crystal & space group & functional & remark & r33 [pm/V] & r51 [pm/V] & r13 [pm/V] \\
\hline
PtSnO₄ & I4₁md & DFT-r2SCAN & signs depend on the cell's orientation & -3.29 & -3.18 & -1.91 \\